First-principles data

- Pd$_5$Bi$_2$ (space group C2/m, no. 12): DFT (r2SCAN) C46 -3.7 GPa
- Ba2Al2Ge3 (space group C2/m): DFT (r2SCAN) C44 30.6 GPa, C55 33.0 GPa, C66 21.2 GPa, C15 -7.4 GPa, C25 4.5 GPa, C35 -5.0 GPa
- NaCdPO$_4$ (sodium cadmium phosphate) (space group Pnma, no. 62): DFT (r2SCAN) C44 37.0 GPa, C55 46.9 GPa, C66 36.6 GPa
- Y6Co2Al (space group Immm): DFT (r2SCAN) C11 95.6 GPa, C12 30.0 GPa, C13 36.9 GPa, C22 87.5 GPa, C23 34.2 GPa, C33 95.7 GPa